Crystal	Symmetry	Functional	Result
Ba2SrCdS4	P2/m, No. 10	r2SCAN meta-GGA	unit cell volume 225.9 Å³; number of atoms in the cell 8
Ca2CrO4	Pnma, No. 62	r2SCAN+U	unit cell volume (Z = 4) 403.8 Å³
Pd2Ge	P63/mmc, No. 194	DFT (PBEsol)	unit cell volume 87.83 Å³; number of formula units Z 2
Hf4TiN4	I4/m, No. 87	MACE-MPA-0 (machine-learned potential)	unit cell volume 226.1 Å³; number of atoms in the cell 18; volume per atom 12.56 Å³
thiospinel CuZr2S4	-	r2SCAN+rVV10	unit cell volume 1114 Å³; number of formula units Z 8
KHgAs	P63/mmc, No. 194	DFT-LDA	unit cell volume (Z = 2) 165.8 Å³
B2CO	P3m1, No. 156	rev-vdW-DF2	unit cell volume (Z = 1) 29.83 Å³; volume per atom 7.458 Å³
BiTeSe	C2/m, No. 12	DFT (PBEsol)	unit cell volume (Z = 4) 375.9 Å³
In4S3SeTe2	R3m, No. 160	r2SCAN+rVV10	unit cell volume (hexagonal axes) 769.3 Å³; number of formula units Z 3
CuPtSb	F-43m, No. 216	DFT-LDA	unit cell volume 218.8 Å³; number of atoms in the cell 12
HfZrSi2S2	P4mm, No. 99	DFT (PBE)	unit cell volume 101.8 Å³; number of formula units Z 1; volume per atom 16.96 Å³
geikielite (MgTiO3)	R-3	r2SCAN+SOC	unit cell volume (hexagonal axes, 30 atoms) 307.0 Å³
Li2In2SiSe6	Cc, No. 9	HSE06 hybrid DFT	unit cell volume (44 atoms) 1144 Å³
NiSi2	Fm-3m, No. 225	DFT (PBEsol)	unit cell volume 156.7 Å³; number of atoms in the cell 12
BiVO4	R3, No. 146	DFT (PBE)	unit cell volume (hexagonal axes) 2217 Å³; number of atoms in the cell 54; volume per atom 41.05 Å³
Zn2SSe	R3m	PET-OMat-S (machine-learned potential)	unit cell volume (hexagonal axes) 262.6 Å³; number of formula units Z 3
Sr2CP2ClBr	Cm, No. 8	r2SCAN meta-GGA	unit cell volume 397.3 Å³; number of formula units Z 2
Hf2Nb3	Fmmm, No. 69	DFT (PBEsol)	unit cell volume (Z = 4) 381.3 Å³
InAsO3	Pnma, No. 62	r2SCAN meta-GGA	unit cell volume 250.4 Å³; number of atoms in the cell 20; volume per atom 12.52 Å³
Sn2SiGe	P-4m2, No. 115	GFN1-xTB (tight binding)	unit cell volume 111.7 Å³; number of formula units Z 1; volume per atom 27.91 Å³
Ga2Al3	R-3m, No. 166	r2SCAN meta-GGA	unit cell volume (hexagonal axes, 15 atoms) 248.7 Å³
InGaTe2	R3m, No. 160	PBE+D3(BJ)	unit cell volume (hexagonal axes) 389.4 Å³; number of formula units Z 3; volume per atom 32.45 Å³
SrCd3Ga	I4mm, No. 107	MACE-MPA-0 (machine-learned potential)	unit cell volume (10 atoms) 260.1 Å³; volume per atom 26.01 Å³
Li3AgI4	P-43m, No. 215	HSEsol	unit cell volume (Z = 1) 257.8 Å³